First-principles data

* amorphous W51Y20Pd17Al12: r2SCAN (remark: a learned potential made the glass; the alloy has partly unmixed) vibrational entropy S_vib at 300 K 4.57 k_B per atom, E_ZPE 26.8 meV per atom
* Ga3 Ir4 Mn1 in I4/mmm, No. 139: r2SCAN E_hull 0.0 meV per atom, cohesive energy per atom 5.52 eV/atom, total DOS at the Fermi energy 0.18 per eV per atom, Sommerfeld parameter γ from the bare DOS at EF 3.44 mJ/(mol K²), volumetric mass density 15.48 g cm⁻³, E_form (SOC) -0.463 eV/atom